Computed values

Within PBEsol, Cd$_{2}$S$_{3}$Zn (I$\bar{4}$m2) is found to have a unit-cell volume of 273.9 Å³ and a number of atoms in the cell of 12.

Within r2SCAN, Sc3RhAu2 (P4/mmm) is found to have a unit-cell volume (6 atoms) of 110.6 Å³ and a volume per atom of 18.44 Å³.

Within r2SCAN+rVV10, HfNb$_{3}$Se$_{2}$ (Cm) is found to have a unit-cell volume (36 atoms) of 715.3 Å³.

Within PBE, Au$_{4}$CuHf$_{5}$ (P4/n) is found to have a unit-cell volume of 383.8 Å³ and a number of formula units Z of 2.

Cs3As2Cl9 (P-3m1) was studied in r2SCAN+rVV10, where its unit-cell volume (14 atoms) equals 412.9 Å³ and its volume per atom equals 29.49 Å³.

Within r2SCAN, V5Al2C3 (R-3m) is found to have a unit-cell volume (hexagonal axes) of 337.8 Å³ and a number of atoms in the cell of 30.

KNdO$_{6}$Ti$_{2}$ (Amm2) was studied in r2SCAN, where its unit-cell volume equals 307.8 Å³ and its number of formula units Z equals 2.

Within HSE06, MoTe$_{16}$W$_{7}$ (Pm) is found to have a unit-cell volume of 691.2 Å³ and a number of formula units Z of 1.

Hf2TiOs2Pd2 (I4/mmm) was studied in PBEsol, where its unit-cell volume (Z = 2) equals 223.0 Å³.

HfS$_{2}$ (hafnium(IV) sulfide) (Pca2$_{1}$) was studied in rMS-RPBEl, where its unit-cell volume (12 atoms) equals 238.3 Å³ and its volume per atom equals 19.86 Å³.

MoNb$_{2}$Ti (P4/mmm) was studied in CHGNet 0.3.0 (machine-learned potential), where its unit-cell volume equals 69.17 Å³ and its number of formula units Z equals 1.

InKSi (P$\bar{6}$m2) was studied in GAM, where its unit-cell volume equals 98.51 Å³ and its number of formula units Z equals 1.

Within SevenNet-0 (machine-learned potential), AgInSSe$_{2}$Sr (Cmcm) is found to have a unit-cell volume of 592.1 Å³ and a number of formula units Z of 4.

Within r2SCAN+D3(BJ), Pt$_{2}$Se$_{6}$Zr (C2/m) is found to have a unit-cell volume of 409.6 Å³ and a number of formula units Z of 2.

O$_{8}$PbZr$_{3}$ (P$\bar{4}$3m) was studied in LDA, where its unit-cell volume equals 133.8 Å³ and its number of atoms in the cell equals 12.

Li7N2Cl (Cmmm) was studied in r2SCANh, where its unit-cell volume equals 231.0 Å³, its number of atoms in the cell equals 20 and its volume per atom equals 11.55 Å³.

Within PET-OMat-S (machine-learned potential), CuMgZr (P4/nmm) is found to have a unit-cell volume (Z = 2) of 113.2 Å³.

KCu₃Ni₃Ga(P₂O₇)₄ (P2, No. 3) was studied in r2SCAN+U, where its unit-cell volume equals 479.2 Å³ and its number of formula units Z equals 1.

Within r2SCAN+rVV10, Al$_{2}$Cu$_{3}$Ga$_{3}$P$_{2}$Se$_{6}$ (I$\bar{4}$3m) is found to have a unit-cell volume of 1350 Å³ and a number of formula units Z of 4.

Li$_{3}$As (trilithium arsenide) (P6/mmm) was studied in LDA, where its unit-cell volume equals 83.31 Å³ and its number of atoms in the cell equals 4.

Within r2SCAN+D3(BJ), HgBrI (P-4m2) is found to have a unit-cell volume (6 atoms) of 222.6 Å³ and a volume per atom of 37.10 Å³.

Within r2SCAN, Al$_{4}$MoTi$_{3}$ (C2) is found to have a unit-cell volume of 252.5 Å³ and a number of atoms in the cell of 16.

Within PBEsol, KNbSe3 (R3m) is found to have a unit-cell volume (hexagonal axes) of 397.7 Å³ and a number of formula units Z of 3.

Hf(CO$_{3}$)$_{2}$ (hafnium(IV) carbonate) (Pa$\bar{3}$) was studied in r2SCAN, where its unit-cell volume (36 atoms) equals 490.0 Å³.

Within PBEsol, rock-salt hafnium(IV) carbide is found to have a unit-cell volume (8 atoms) of 97.78 Å³.

Os3Ga2Ge3 (P-1) was studied in r2SCAN, where its unit-cell volume equals 244.6 Å³ and its number of atoms in the cell equals 16.

ordered Hf$_{0.375}$Ti$_{0.625}$Si (Pm) was studied in WC, where its unit-cell volume (16 atoms) equals 248.4 Å³ and its volume per atom equals 15.53 Å³.

LiAg3Br4 (C2/m) was studied in PET-MAD-S 1.6 (machine-learned potential), where its unit-cell volume (Z = 2) equals 374.7 Å³.

LiLa4AlO8 (Cmmm) was studied in r2SCAN, where its unit-cell volume equals 362.6 Å³ and its number of formula units Z equals 2.

Within PBEsol, Ge$_{3}$Si$_{7}$Sn$_{4}$ (R3m) is found to have a unit-cell volume (hexagonal axes, 42 atoms) of 1020 Å³.

Within HSE06, Ba$_{16}$GeHf$_{3}$O$_{48}$Ti$_{12}$ (I4mm) is found to have a unit-cell volume of 2090 Å³ and a number of atoms in the cell of 160.

Within r2SCAN, Ge$_{13}$PRhSi$_{17}$ (P1) is found to have a unit-cell volume of 668.5 Å³, a number of formula units Z of 1 and a volume per atom of 20.89 Å³.